First-principles data

| Crystal | Method | Interface distance d_int [Å] |
|---|---|---|
| Sr-terminated SrSnO3 (010) covered by Au (111) | r²SCAN+rVV10 | 2.76 |
| ZrC (110) covered by Os (0001) | r²SCAN+rVV10 | 1.52 |
| β-gallia-structured Ga2O3 (010) covered by Ag (111) | r²SCAN+rVV10 | 2.14 |
| Ag(111) on Ta2O5(110) (B-type pentoxide structure) | r²SCAN+rVV10 | 2.27 |